* Heusler GaFe<sub>2</sub>Mn: PET-OMat-S (machine-learned potential) (remark: not the ground state) unit cell volume 184.6 Å³, number of formula units Z 4
* tantalum niobium phosphide (TaNb<sub>3</sub>P<sub>4</sub>) (Pmm2): DFT (PBEsol) cell volume (8 atoms) 124.2 Å³, volume per atom 15.53 Å³
* Ba-Pd-Ga compound BaPdGa (P2<sub>1</sub>3): r2SCAN meta-GGA volume of the unit cell (Z = 4) 327.4 Å³
* K2Ba2Fe3Ru5As4P4 (Cmm2): DFT (PBEsol) unit cell volume (Z = 2) 778.0 Å³, volume per atom 19.45 Å³
* yttrium indium nitride (Y<sub>2</sub>InN<sub>3</sub>) (Immm): DFT (PBEsol) unit cell volume 165.2 Å³, number of atoms in the cell 12
* lithium iodide (LiI) (P6<sub>3</sub>mc): PET-OMAD-S (machine-learned potential) conventional cell volume 127.1 Å³, number of formula units Z 2
* SrSc2SnO6 (R32): DFT (PBEsol) unit cell volume (hexagonal axes, Z = 3) 383.7 Å³
* lead aluminum vanadium oxide (Pb<sub>4</sub>AlV<sub>3</sub>O<sub>13</sub>) (R3m): PBE+U unit cell volume (hexagonal axes) 799.5 Å³, number of atoms in the cell 63, volume per atom 12.69 Å³
* Hg4TeSSe2 (Pm): Stillinger-Weber (force field) conventional cell volume 228.7 Å³, number of formula units Z 1, volume per atom 28.59 Å³
* LiFeVO4 (Imma): r2SCAN+U cell volume V 279.2 Å³, number of formula units Z 4, volume per atom 9.970 Å³
* cubic ZrBaO<sub>3</sub>: revPBE unit-cell volume (5 atoms) 76.85 Å³, volume per atom 15.37 Å³
* Sc-Ru-Pd compound Sc<sub>5</sub>RuPd<sub>4</sub> (P4/mmm): r2SCAN+rVV10 cell volume V (Z = 1) 173.3 Å³, volume per atom 17.33 Å³